{"compound": "Al₂Si₂SO₅", "space_group": "Cm, no. 8", "method": "HSE06 hybrid DFT", "shear modulus (Hill average) [GPa]": 83.45, "Young's modulus (Hill average) [GPa]": 209.6, "energy of mixing from AlSiO3 and AlSiS3 in the P-31m structure [meV/atom]": 76.41, "Poisson's ratio (Hill average)": 0.256, "longitudinal speed of sound in a polycrystal [km/s]": 8.992, "transverse speed of sound in a polycrystal [km/s]": 5.152}
{"compound": "ZrRuAg₂", "space_group": "I4/mmm, no. 139", "method": "SevenNet-l3i5 (machine-learned potential)", "shear modulus (Hill average) [GPa]": 34.79, "Young's modulus (Hill average) [GPa]": 95.91, "elastic constant C11 [GPa]": 181.9, "elastic constant C12 [GPa]": 162.2, "elastic constant C13 [GPa]": 88.99, "elastic constant C33 [GPa]": 166.2}
{"compound": "Sc₃RuGa₂Al₃", "space_group": "P6̄2m, no. 189", "method": "PET-MAD-S 1.6 (machine-learned potential)", "shear modulus (Hill average) [GPa]": 63.84, "Young's modulus (Hill average) [GPa]": 155.6, "elastic constant C11 [GPa]": 167.2, "elastic constant C12 [GPa]": 37.71, "elastic constant C13 [GPa]": 65.96, "elastic constant C33 [GPa]": 158.3}
{"compound": "Ge₃Se₂Te", "space_group": "P3m1, no. 156", "method": "r²SCAN+rVV10", "shear modulus (Hill average) [GPa]": 27.30, "Young's modulus (Hill average) [GPa]": 66.54, "elastic constant C11 [GPa]": 106.1, "elastic constant C12 [GPa]": 26.15, "elastic constant C13 [GPa]": 24.29}
{"compound": "SnSi₃O₈", "space_group": "Immm, no. 71", "method": "PET-OMat-S (machine-learned potential)", "shear modulus (Hill average) [GPa]": 138.5, "Young's modulus (Hill average) [GPa]": 346.4, "Poisson's ratio (Hill average)": 0.250, "longitudinal speed of sound in a polycrystal [km/s]": 9.126, "transverse speed of sound in a polycrystal [km/s]": 5.267, "elastic Debye temperature [K]": 831.7}
{"compound": "Rb₂KCu₃As₂", "space_group": "R3̄m, no. 166", "method": "MACE-MPA-0 (machine-learned potential)", "shear modulus (Hill average) [GPa]": 5.12, "Young's modulus (Hill average) [GPa]": 14.16, "elastic constant C11 [GPa]": 33.81, "elastic constant C12 [GPa]": 10.59, "elastic constant C13 [GPa]": 13.99, "elastic constant C33 [GPa]": 37.28}
{"compound": "CsSnFBr2", "space_group": "P21/m", "method": "PET-MAD-S 1.6+D3(BJ) (machine-learned potential)", "shear modulus (Hill average) [GPa]": 8.27, "Young's modulus (Hill average) [GPa]": 21.45, "Poisson's ratio (Hill average)": 0.297, "longitudinal speed of sound in a polycrystal [km/s]": 2.482, "transverse speed of sound in a polycrystal [km/s]": 1.333, "elastic Debye temperature [K]": 141.5}
{"compound": "OsSi₄As₄", "space_group": "P1, no. 1", "method": "PET-OMAD-S (machine-learned potential)", "shear modulus (Hill average) [GPa]": 71.26, "Young's modulus (Hill average) [GPa]": 174.5, "Poisson's ratio (Hill average)": 0.224, "longitudinal speed of sound in a polycrystal [km/s]": 5.806, "transverse speed of sound in a polycrystal [km/s]": 3.462, "elastic Debye temperature [K]": 429.9}
{"compound": "IrCu", "space_group": "P4/nmm, no. 129", "method": "PET-OMat-S (machine-learned potential)", "shear modulus (Hill average) [GPa]": 101.5, "Young's modulus (Hill average) [GPa]": 262.1, "elastic constant C11 [GPa]": 379.4, "elastic constant C12 [GPa]": 126.6, "elastic constant C13 [GPa]": 167.5, "elastic constant C33 [GPa]": 233.5}
{"compound": "Fe₅B₂", "space_group": "C2/c, no. 15", "method": "SevenNet-l3i5 (machine-learned potential)", "shear modulus (Hill average) [GPa]": 82.51, "Young's modulus (Hill average) [GPa]": 216.0, "Poisson's ratio (Hill average)": 0.309, "longitudinal speed of sound in a polycrystal [km/s]": 6.344, "transverse speed of sound in a polycrystal [km/s]": 3.334, "elastic Debye temperature [K]": 522.0}
{"compound": "SrB6", "space_group": "Pm-3m", "method": "r2SCAN meta-GGA", "shear modulus (Hill average) [GPa]": 119.5, "Young's modulus (Hill average) [GPa]": 284.5, "elastic constant C11 [GPa]": 432.7, "elastic constant C12 [GPa]": 13.07, "elastic constant C44 [GPa]": 80.52, "Poisson's ratio (Hill average)": 0.190}
{"compound": "GeCO₄", "space_group": "I4̄, no. 82", "method": "SevenNet-l3i5 (machine-learned potential)", "shear modulus (Hill average) [GPa]": 37.14, "Young's modulus (Hill average) [GPa]": 91.01, "elastic constant C11 [GPa]": 112.6, "elastic constant C12 [GPa]": -1.96, "elastic constant C13 [GPa]": 47.24, "elastic constant C33 [GPa]": 95.73}
{"compound": "Au₂Cd₃", "space_group": "P3̄m1, no. 164", "method": "PET-OMat-S (machine-learned potential)", "shear modulus (Hill average) [GPa]": 9.66, "Young's modulus (Hill average) [GPa]": 27.67, "elastic constant C11 [GPa]": 80.29, "elastic constant C12 [GPa]": 70.29, "elastic constant C13 [GPa]": 50.58, "elastic constant C33 [GPa]": 115.8}
{"compound": "Fe₂Co₅Ni₅", "space_group": "C2/m, no. 12", "method": "EAM (force field)", "shear modulus (Hill average) [GPa]": 64.76, "Young's modulus (Hill average) [GPa]": 172.1, "Poisson's ratio (Hill average)": 0.329, "longitudinal speed of sound in a polycrystal [km/s]": 5.393, "transverse speed of sound in a polycrystal [km/s]": 2.725, "elastic Debye temperature [K]": 407.7}
{"compound": "Rb₂CaCl₂I₂", "space_group": "I4/mmm, no. 139", "method": "MACE-MPA-0 (machine-learned potential)", "shear modulus (Hill average) [GPa]": 8.71, "Young's modulus (Hill average) [GPa]": 22.01, "elastic constant C11 [GPa]": 36.30, "elastic constant C12 [GPa]": 7.84, "elastic constant C13 [GPa]": 6.68, "elastic constant C33 [GPa]": 26.44}
{"compound": "Hg₂SSe", "space_group": "P3m1, no. 156", "method": "PET-OMat-S (machine-learned potential)", "shear modulus (Hill average) [GPa]": 14.66, "Young's modulus (Hill average) [GPa]": 39.63, "energy relative to the I-42d structure [meV/atom]": 4.49, "Poisson's ratio (Hill average)": 0.352, "longitudinal speed of sound in a polycrystal [km/s]": 2.955, "transverse speed of sound in a polycrystal [km/s]": 1.412}
{"compound": "Rb2PbSe2O8", "space_group": "R-3m", "method": "MACE-MPA-0 (machine-learned potential)", "shear modulus (Hill average) [GPa]": 13.61, "Young's modulus (Hill average) [GPa]": 35.25, "elastic constant C11 [GPa]": 53.32, "elastic constant C12 [GPa]": 27.96, "elastic constant C13 [GPa]": 14.66, "elastic constant C33 [GPa]": 42.27}
{"compound": "YAuPd₄", "space_group": "F4̄3m, no. 216", "method": "r2SCAN meta-GGA", "shear modulus (Hill average) [GPa]": 56.33, "Young's modulus (Hill average) [GPa]": 150.0, "elastic constant C11 [GPa]": 211.9, "elastic constant C12 [GPa]": 116.6, "elastic constant C44 [GPa]": 62.98, "Poisson's ratio (Hill average)": 0.332}
{"compound": "WPd3Rh5", "space_group": "Imm2", "method": "SevenNet-l3i5 (machine-learned potential)", "shear modulus (Hill average) [GPa]": 71.03, "Young's modulus (Hill average) [GPa]": 193.9, "Poisson's ratio (Hill average)": 0.365, "longitudinal speed of sound in a polycrystal [km/s]": 5.136, "transverse speed of sound in a polycrystal [km/s]": 2.368, "elastic Debye temperature [K]": 323.3}
{"compound": "Cd₃STeSe", "space_group": "Cm, no. 8", "method": "Stillinger-Weber (force field)", "shear modulus (Hill average) [GPa]": 28.36, "Young's modulus (Hill average) [GPa]": 71.83, "highest zone-centre vibration of the computed cell [cm⁻¹]": 349.9, "energy of mixing from Cd3STe2 and Cd3SSe2 in the P3m1 structure [meV/atom]": 4.760, "Poisson's ratio (Hill average)": 0.266, "longitudinal speed of sound in a polycrystal [km/s]": 4.000}
{"compound": "AgLiAl2Se4", "space_group": "I-4", "method": "DFT (PBEsol)", "shear modulus (Hill average) [GPa]": 17.87, "Young's modulus (Hill average) [GPa]": 47.78, "elastic constant C11 [GPa]": 65.71, "elastic constant C12 [GPa]": 38.81, "elastic constant C13 [GPa]": 42.19, "elastic constant C33 [GPa]": 60.98}
{"compound": "TiRu₃", "space_group": "P6₃/mmc, no. 194", "method": "MACE-MPA-0 (machine-learned potential)", "shear modulus (Hill average) [GPa]": 65.51, "Young's modulus (Hill average) [GPa]": 180.4, "elastic constant C11 [GPa]": 327.5, "elastic constant C12 [GPa]": 209.5, "elastic constant C13 [GPa]": 183.0, "elastic constant C33 [GPa]": 390.2}
{"compound": "Ca₂AsN₃", "space_group": "Cmc2₁, no. 36", "method": "MACE-MPA-0 (machine-learned potential)", "shear modulus (Hill average) [GPa]": 46.02, "Young's modulus (Hill average) [GPa]": 120.5, "Poisson's ratio (Hill average)": 0.310, "longitudinal speed of sound in a polycrystal [km/s]": 6.902, "transverse speed of sound in a polycrystal [km/s]": 3.624, "elastic Debye temperature [K]": 483.2}
{"compound": "Sr₂HgGe", "space_group": "P4/mmm, no. 123", "system": "ordering with P4/mmm symmetry, 67% of pairs unlike", "method": "PET-OMAD-S (machine-learned potential)", "shear modulus (Hill average) [GPa]": 23.03, "Young's modulus (Hill average) [GPa]": 56.62, "highest zone-centre vibration of the computed cell [cm⁻¹]": 134.7, "energy relative to the Fm-3m order [meV/atom]": 39.54, "Poisson's ratio (Hill average)": 0.230, "longitudinal speed of sound in a polycrystal [km/s]": 3.175}